Computed values

crystalline Rh3Hf/a-HfO2 stack, with 2 O/nm² at the interface by r2SCAN with HSE06 band edges (remark: a learned potential made the glass; doubtful) => hole barrier 3.465 eV
amorphous Hf2Sc2O7 on 4H-SiC by r2SCAN with hybrid band edges (remark: a learned potential made the glass) => hole barrier 2.08 eV
CoTl/a-ZrO2 stack by r2SCAN with HSE06 band edges (remark: a learned potential made the glass; doubtful) => hole barrier 3.847 eV
Ta3Zr on amorphous HfO2 by r2SCAN with HSE06 band edges (remark: a learned potential made the glass; doubtful) => hole barrier 4.32 eV
crystalline Mo3TiC4/a-ZrO2 stack, with 2 O/nm² at the interface by r2SCAN with HSE06 band edges (remark: a learned potential made the glass; doubtful) => hole barrier 3.159 eV
crystalline Pt3Al/a-HfO2 stack, with 7 O/nm² at the interface by r2SCAN with HSE06 band edges (remark: a learned potential made the glass; doubtful) => hole barrier 1.992 eV
GaN covered by a-La0.7Al0.3O1.5 by r2SCAN with hybrid band edges (remark: a learned potential made the glass) => hole barrier 0.639 eV
VN(100) contact to ML PbI2 by r2SCAN+rVV10 with HSE06 band edges (remark: this method failed a lab check: a barrier's change between two contacts, against spectra) => hole barrier 2.904 eV
4H-SiC covered by a-Sc0.9Ta0.1O1.6 by r2SCAN with hybrid band edges (remark: a learned potential made the glass) => hole barrier 2.19 eV
largely disordered AgNi/a-HfO2 stack by r2SCAN with HSE06 band edges (remark: a learned potential made the glass; doubtful) => hole barrier 3.684 eV
crystalline NbC/a-HfO2 stack, with 7 O/nm² at the interface by r2SCAN with HSE06 band edges (remark: a learned potential made the glass; doubtful) => hole barrier 3.673 eV
CrMo/a-HfO2 stack by r2SCAN with HSE06 band edges (remark: a learned potential made the glass; doubtful) => hole barrier 4.00 eV
SnTa/a-ZrO2 stack by r2SCAN with HSE06 band edges (remark: a learned potential made the glass; doubtful) => hole barrier 3.596 eV
GaN covered by a-Er0.8Ba0.2O0.85N0.37 by r2SCAN with hybrid band edges (remark: a learned potential made the glass; 4f levels left out) => hole barrier -0.565 eV
crystalline HfPb/a-ZrO2 stack by r2SCAN with HSE06 band edges (remark: a learned potential made the glass; doubtful) => hole barrier 4.185 eV
largely disordered Zn3Ta/a-ZrO2 stack, with 4.5 O/nm² at the interface by r2SCAN with HSE06 band edges (remark: a learned potential made the glass; doubtful) => hole barrier 3.844 eV